DFT results

[LAK] SiI4 (Pa-3): formation energy per atom = -0.37 eV per atom [experiment: formation enthalpy -189.5 kJ/mol (298 K)]
[HSE06] VOF(001) surface (Pnma), film 10.3 angstroms in thickness: surface ionization energy = 5.91 eV
[r2SCAN + spin-orbit coupling] dehydroxylated pyrophyllite (Al2Si4O11) (P-1), n-type carriers: thermoelectric power (TEP) at 300 K with doping of 1e+18 per cubic centimetre = -406 μV K⁻¹, thermoelectric power (TEP) at 300 K with doping of 1e+19 per cubic centimetre = -215 μV K⁻¹, thermoelectric power (TEP) at 300 K with doping of 1e+20 per cubic centimetre = -69 μV K⁻¹
[r²SCAN] Pd7As2Se2 (C2/m): number of electrons in occupied 4p states per Se atom = 4.3, occupied Se 4p band center relative to the Fermi level = -4.18 eV
[r2SCAN+rVV10] K2NaMgBr5 (Cmc21): density of states effective mass for electrons = 0.36 m₀, conduction band effective density of states Nc at 300 K = 5.4e+18 cm⁻³, E_CB2 − E_CB1 = 0.84 eV, effective mass of holes = 10 m₀, hole density-of-states effective mass = 13 m₀, effective density of states in the valence band at 300 K = 1.1e+21 cm⁻³
[HSE06 + spin-orbit coupling] In0.4375Al0.5625As0.5P0.5/Ga0.125In0.875P interface, (001) orientation, at the in-plane lattice constant of Ga0.125In0.875P: valence band offset of the first layer with respect to the second layer = 0.000 eV, theoretical bandgap of the first layer = 1.844 eV, theoretical bandgap of the second layer = 1.446 eV
[HSE06 + spin-orbit coupling] ZnBeS2 (I-42d), electrons: thermoelectric power (TEP) at 600 K with doping of 1e+18 per cubic centimetre = -483 μV K⁻¹, thermoelectric power (TEP) at 600 K with doping of 1e+19 per cubic centimetre = -290 μV K⁻¹, thermoelectric power (TEP) at 600 K with doping of 1e+20 per cubic centimetre = -140 μV K⁻¹, thermoelectric power (TEP) at 600 K with doping of 1e+21 per cubic centimetre = -61 μV K⁻¹
[r2SCAN + spin-orbit coupling] HfS3 (P21/m), mobile holes (h⁺): maximum power factor divided by relaxation time at 300 K = 14 ×10¹⁰ W/(m K² s), maximum power factor divided by relaxation time at 600 K = 34 ×10¹⁰ W/(m K² s), maximum power factor divided by relaxation time at 900 K = 55 ×10¹⁰ W/(m K² s)
[r²SCAN] Y2Co2Ga (P4/mbm), neutral Co interstitial, 30-atom cell (remark: doubtful: the result may have an error that comes from the set-up or the analysis): largest displacement magnitude among host-lattice atoms = 1.901 angstrom
[HSE06] Nb8Cu2O21 (C2/m): theoretical smallest direct gap = 2.14 eV
[r2SCAN0] yavapaiite-type BaGeP2O8: formation energy per atom = -2.63 eV per atom
[r²SCAN] GaSrF6 (Fm-3m): mean local plus induced spin moment per F atom = 0.17 Bohr magnetons